DFT results

DFT-PBEsol gives hexagonal Ag₄SrCS [P6̄m2, #187] a volume per atom of 20 A^3/atom.

r2SCAN+rVV10 gives RbBr(110) [Fm3̄m] with a SrHfO₃(001) [Pnma] overlayer a work per unit area to separate the interface into two free surfaces of 0.639 J m-2, a minimum atom–atom distance between film and substrate of 2.63 angstrom and a potential step due to the interface dipole of 1.62 eV.

DFT-HSE06 gives monoclinic Hg₃HfSe₂Br₆ [P2₁/c, #14] a volume per atom of 32 A^3/atom.

DFT-r2SCAN predicts that tetragonal Hf₂NbCu [P4/mmm, #123] has an orbital-resolved DOS at E_F for Hf 5d (eV⁻¹ per Hf atom) of 1.06, an orbital-resolved DOS at E_F for Nb 4d (eV⁻¹ per Nb atom) of 1.24 and an orbital-resolved DOS at E_F for Cu 3d (eV⁻¹ per Cu atom) of 0.17.

DFT-HSE06 gives rhombohedral BaPdF₆ [R3̄, #148] a clamped-ion dielectric permittivity ε(∞) of 2.53, a refractive index n of 1.59, an optical anisotropy Δn of 0.018, a sub-gap reflectivity R of 0.052 and an α_e of 10.1 Å³ per formula unit.

RPBE gives a (101) slab of L10 NiPt [P4/mmm, #123] a ΔE_ads of undissociated H₂O at the RPBE level of -0.11 eV.

DFT-r2SCAN predicts that Ba6IrGa [Pm] has an E_f of -0.2 eV atom⁻¹.

DFT-r2SCAN predicts that triclinic Na₅H₇Se₄O₁₈ [P1̄, #2] has a ⟨V_Bader⟩(Na) of 8.7 Å³, a ⟨V_Bader⟩(H) of 1.6 Å³, a ⟨V_Bader⟩(Se) of 8.3 Å³ and a ⟨V_Bader⟩(O) of 17.3 Å³.

r2SCAN+U predicts that Ca5Y3Mn3Ti5O24 [P1] (remark: the magnetic order is undecided) has a magnetic moment of 0.3 μB/atom.

r2SCAN with spin–orbit coupling gives chalcopyrite CdSnP2 [I-42d] (remark: The undoped crystal's own electrons and holes change the coefficient by 10 μV/K or more up to 10¹⁸ per cm³ at 900 K, and the second set's often at heavier doping and lower temperature too. Those values hang on the gap, and on giving electrons and holes the same relaxation time. r2SCAN usually makes a gap too narrow. HSE06 gives these bands a gap of 1.24 eV) an undoped conductivity σ along lattice vector a divided by scattering time τ at 600 K of 0.00091 ×10¹⁸ per Ω m s, an undoped conductivity σ along lattice vector a divided by scattering time τ at 900 K of 0.027 ×10¹⁸ per Ω m s, an undoped conductivity σ along lattice vector c divided by scattering time τ at 600 K of 0.00099 ×10¹⁸ per Ω m s and an undoped conductivity σ along lattice vector c divided by scattering time τ at 900 K of 0.029 ×10¹⁸ per Ω m s.

DFT-r2SCAN predicts that ScZr5Zn4 [P4/mmm] has a B_0 of 101 GPa.

r2SCAN+rVV10 with HSE06 band edges gives Sb vacancy in Ca5Al2Sb6 [Pbam] (site 4h at 0.02 0.4 0.5, in the growth that favours it most) a charge-state +1 formation energy (E_F at the VB maximum) of 0.79 eV, a charge-state 0 formation energy (E_F at the VB maximum) of 1.08 eV and a charge-state -1 formation energy (E_F at the VB maximum) of 1.56 eV.

WC predicts that a (001) slab of cubic ReSeTe [F4̄3m, #216] (15.3 Å thin film) (remark: doubtful: it includes the strain energy of another functional's geometry) has a surface formation energy of 0.6 J m-2.

DFT-r2SCAN gives tetragonal Ti₂VMo₅ [I4/mmm, #139] a bare Drude plasma energy of 7.46 eV, a lowest bare plasma energy over all polarisations of 7.40 eV, a lowest-energy plasmon of 11.16 eV, a −ε_1/ε_2 at 633 nm of 0.12, an opaque-surface solar absorptance α_sol of 32 % and a fraction of daylight transmitted by a 10-nm-thick film of 15 %.

HISS predicts that orthorhombic Ni₂AuSn [Cmcm, #63] has a calculated energy band gap of 0.0 eV.

DFT-r2SCAN predicts that Sr2Ga2O5 [Pbca] has a volume per atom of 14 A^3/atom.

DFT-r2SCAN gives tetragonal ScIrPtIn [I4̄m2, #119] a shortest Ir–In distance of 2.82 angstrom, a shortest Sc–Ir distance of 2.82 angstrom and a shortest Sc–Pt distance of 2.82 angstrom.

G0W0 with spin-orbit coupling gives triclinic ScSeS [P1̄, #2] a calculated energy band gap of 1.9 eV.

DFT-HSE06 gives tetragonal La₂Ni₃Sb₄ [P4̄m2, #115] a calculated E_g^SOC of 0.00 eV.

r2SCAN+rVV10 predicts that rhombohedral La₂AsTe [R3̄m, #166] has a ⟨V_Bader⟩(La) of 23.9 Å³, a ⟨V_Bader⟩(As) of 35.8 Å³ and a ⟨V_Bader⟩(Te) of 42.5 Å³.

DFT-r2SCAN predicts that orthorhombic MgHgS₂ [Pna2₁, #33] has a phonon cut-off frequency ν_max of 391 1/cm, a highest Γ-point LO phonon wavenumber of 391 1/cm, an arithmetic mean of the phonon frequencies of 197 1/cm, an equivalent Debye temperature for the first phonon frequency moment of 377 K, a largest phonon band gap of 21 1/cm and a vibrational zero-point energy of 36.6 meV per atom.

r2SCAN with spin–orbit coupling predicts that Te3Se4 [C2/m] (remark: The undoped crystal's own electrons and holes change the coefficient by 10 μV/K or more up to 10²¹ per cm³ at 300 K, up to 10²¹ at 600 K and up to 10²¹ at 900 K, and the second set's often at heavier doping and lower temperature too. Those values, of which some even have their sign reversed, hang on the overlap, and on giving electrons and holes the same relaxation time. r2SCAN can close a real gap. HSE06 gives these bands no gap) has an undoped σ/τ along the least conducting axis at 300 K of 40 ×10¹⁸ per Ω m s, an undoped σ/τ along the least conducting axis at 600 K of 39 ×10¹⁸ per Ω m s and an undoped σ/τ along the least conducting axis at 900 K of 37 ×10¹⁸ per Ω m s.

DFT-r2SCAN gives rhombohedral NaErSe₂ [R3̄m, #166] (T = 600 K) a median velocity of phonons carrying heat along the best-conducting direction of 1.4 km/s and a median τ of heat-carrying phonons along the κ_max direction of 4.8 ps.

r2SCAN+rVV10 with HSE06 band edges predicts that F-43m ZnS(110) on I-42d ZnGeP2(110) (remark: not checked against measurements) has a VBO (film − the substrate) of -1.23 eV and a CBO (film − the substrate) of 0.30 eV.

DFT-HSE06 predicts that trigonal Ac₂TeSe₂ [P3̄m1, #164] has a calculated energy band gap of 2.6 eV.

DFT-r2SCAN gives Na2(HF2)F2 [P2/m] a calculated energy band gap of 2.2 eV.

DFT-r2SCAN gives 8H-SiC [P63mc] (+1.5% uniaxial strain along [1-100]) a ΔE vs. the undeformed cell of 3.533 meV per atom and a uniaxial stress (tension positive) of 7.275 GPa.

r2SCAN shifted to the HSE06 gap with spin–orbit coupling gives orthorhombic Cs₂UF₈ [Imm2, #44] a n_∞ of 1.61, a clamped-ion dielectric permittivity ε(∞) of 2.58, a n at 589 nm of 1.64, a long-wavelength birefringence of 0.045, a Δn(589 nm) of 0.050 and an Abbe number (ν_d) of 25.

r2SCAN+rVV10 predicts that monoclinic Tl₂BiPuS₄ [P2/m, #10] has a shortest Pu–S distance of 2.80 angstrom, a shortest Bi–S distance of 2.83 angstrom and a shortest Tl–S distance of 3.19 angstrom.

r2SCAN+rVV10 gives Ge(110) [Fd3̄m] with a ZrTe₃(001) [P2₁/m] overlayer, lattice match 2 a minimum atom–atom distance between film and substrate of 3.01 angstrom and a potential step due to the interface dipole of -0.0425 eV.

DFT-r2SCAN gives orthorhombic La₂Ir₂Ga [Immm, #71] a ⟨V_Bader⟩(La) of 21.4 Å³, a ⟨V_Bader⟩(Ir) of 25.2 Å³ and a ⟨V_Bader⟩(Ga) of 17.8 Å³.

DFT-r2SCAN gives orthorhombic SnGeTe₂ [Pmc2₁, #26] a mass density of 5.84 g cm⁻³, a ΔE vs. competing phases of 45 meV per atom and an atomization energy per atom of 3.04 eV atom⁻¹.